SnIn6AlZr10 (space group P-31m) by PBEsol → cell volume (Z = 1) 384.1 Å³
A15 GaMo3 by PBEsol → cell volume 118.8 Å³, number of atoms in the cell 8
ZnHg2CdTe4 (space group Cm) by r2SCAN → cell volume 539.7 Å³, number of formula units Z 2
Ca2Cs4Te3S (space group Cm) by HSE06 → cell volume 953.8 Å³, number of atoms in the cell 20
P2S7 (space group P-1) by rev-vdW-DF2 → cell volume (18 atoms) 417.7 Å³
Ca4Po3Te (space group Pm-3m) by PBEsol → cell volume (8 atoms) 263.9 Å³
Ga2Zn3Y2 (space group C2/m) by r2SCAN → cell volume 266.0 Å³, number of atoms in the cell 14
IrBa3O6 (space group R-3) by r2SCAN → cell volume (hexagonal axes, 30 atoms) 530.7 Å³, volume per atom 17.69 Å³